Within EAM (force field), C15 TaCo2 is found to have a volume of the unit cell of 312.6 Å³, a number of formula units Z of 8 and a volume per atom of 13.02 Å³.
Within PBE, KLuAg8Sb4 (C2/m) is found to have a volume of the unit cell (Z = 2) of 639.7 Å³ and a volume per atom of 22.85 Å³.